Simulation summary

- rhombohedral MoS₂(0001) on an orthorhombic PbO(100) substrate: r²SCAN+rVV10 work of separation 0.35 J/m², shortest distance across 3.61 Å, interface dipole 0.35 eV